Calculated properties

compound; symmetry; case; theory; remark; result
Pd3Ru3V2; Pmmm; -; r2SCAN; -; "colour CIELAB (L*) 88; colour CIELAB (a*) 0.00; colour CIELAB (b*) -1; colour CIELAB (C*) 1"
Ga4InN2As3; R3m; pressurized to 1.5 GPa; r2SCAN; -; change in volume -1.714 %
RbCeSe2; R-3m; -; r²SCAN+rVV10; -; band centre from the valence band top (filled shells, Se 4p) -2.59 eV
BiNa3K3Sb; Cm; -; PBEsol; -; "mean distance from Bi to its 11 nearest neighbours 3.540 Å; mean distance from Sb to its 11 nearest neighbours 3.513 Å"
benitoite-type BaSi4O9; -; T = 600 K; r2SCAN; -; "median speed (heat carriers along the worst direction) 2.1 km/s; median lifetime (heat carriers along the worst direction) 3.2 ps"
LiSr3Be3B3O9F4; R3m; T = 300 K; r2SCAN; -; "lattice thermal conductivity (a) 1.9 W/(m K); lattice thermal conductivity (b) 1.9 W/(m K); lattice thermal conductivity (c) 1.6 W/(m K)"
CdInIO6; P-31c; -; r2SCAN; -; "mean Bader charge (Cd) 1.45 e; mean Bader charge (In) 2.01 e; mean Bader charge (I) 3.62 e; mean Bader charge (O) -1.18 e"
NbMoRuCo; F-43m; -1.2% uniaxial strain along [111]; PBEsol; -; "density of states within about 0.2 eV of the Fermi level 1.530 states/eV per atom; mean Fermi velocity 1.899 10⁵ m/s; spin polarisation near the Fermi level -29.65 %; largest spin moment on one atom 0.404 μB; magnetocrystalline anisotropy (positive for an easy axis) 0.009 meV/atom; magnetocrystalline anisotropy per volume (positive for an easy axis) 0.101 MJ/m³"
hexagonal TiBaO3; -; -; r²SCAN with HSE06 band edges; The perfect crystal gains by a distortion that a defect or a carrier set off in another calculation, so it is probably unstable at 0 K, and these numbers are for the undistorted form; "p type limit above valence band 1.31 eV; n type limit below conduction band -0.79 eV"
AgPdSc2; P4/mmm; -; r2SCAN; metallic, and in good metals electrons carry most of the heat; "electronic thermal conductivity by Wiedemann Franz at 300 K 43 W/(m K); bulk over shear modulus 3.01; longitudinal sound speed 4.71 km/s; transverse sound speed 2.26 km/s; mean sound speed 2.54 km/s; Debye temperature 284 K; minimum lattice thermal conductivity 0.72 W/(m K)"
Au3PtSr2; R-3m; -; r2SCAN; -; formation energy -0.71 eV per atom
C5H8NO4Tl; P21; -; r²SCAN+rVV10; -; "bulk over shear modulus 2.34; longitudinal sound speed 3.23 km/s; transverse sound speed 1.68 km/s; mean sound speed 1.88 km/s; Debye temperature 264 K; minimum lattice thermal conductivity 0.82 W/(m K)"